DFT results

Task: estimate the PET-OMAD-S (machine-learned potential) result for Ba2HfTiRh2P4 [C222].
Answer: formation energy -1.10 eV/atom

Task: estimate the r²SCAN+rVV10 result for Pb$_{31}$SnSe$_{32}$ [Pm-3m].
Answer: formation energy -0.66 eV/atom

In the lab, K2B4O7 (phase not stated) shows a formation enthalpy of -796.9 kcal/mol (polycrystal, 298 K, solution calorimetry).
Q: What does HSE06+D3 give for dipotassium tetraborate [P-1]?
A: The formation energy is -2.54 eV/atom.

Q: What does r²SCAN give for Y7Ag3 [P63mc]?
A: The formation energy is -0.16 eV/atom.

Q: What does r²SCAN give for RhPtZnGa [F-43m]?
A: The formation energy is -0.64 eV/atom.

Q: What does r²SCAN+rVV10 give for Cs$_{2}$KScAt$_{6}$ [Fm-3m]?
A: The formation energy is -1.37 eV/atom.

Q: What does PET-MAD-S 1.6+D3(BJ) (machine-learned potential) give for KRbCu2C4 [P4/mmm] (1 + 1 superlattice)?
A: The formation energy is 0.24 eV/atom.

Q: What does r²SCAN give for YAlO$_{2}$S [P4mm]?
A: The formation energy is -3.06 eV/atom.

Task: estimate the r²SCAN+rVV10 result for monoclinic Na3AsBr6 [P21/c].
Answer: formation energy -1.23 eV/atom

Q: What does r²SCAN give for Ba$_{2}$Zn$_{3}$Si [Cm]?
A: The formation energy is -0.31 eV/atom.

Q: What does r²SCAN give for CaNi$_{3}$Zn$_{2}$ [P6/mmm]?
A: The formation energy is -0.25 eV/atom.

Task: estimate the DFT-LDA result for W$_{2}$MoS$_{6}$ [Cm] (remark: doubtful: it includes the strain energy of another functional's geometry).
Answer: formation energy -1.04 eV/atom

Task: estimate the r²SCAN+U result for Tl$_{2}$NiGeO$_{6}$ [C2/m].
Answer: formation energy -1.23 eV/atom

Q: What does r²SCAN give for NbRh [Pmma]?
A: The formation energy is -0.45 eV/atom.

Task: estimate the r²SCAN+U result for La$_{2}$ZnNiO$_{6}$ [R-3].
Answer: formation energy -2.55 eV/atom

Task: estimate the r²SCAN result for Sr$_{4}$Mo$_{4}$O$_{11}$ [P4/mmm].
Answer: formation energy -2.49 eV/atom